DFT results

Compound; Space group; Functional; Result
TeSeBr; P-1; r²SCAN+rVV10; cell volume V (6 atoms) 187.4 Å³
SrAu3Zn2; Cmcm; r2SCAN; "unit-cell volume 500.9 Å³; number of formula units Z 4"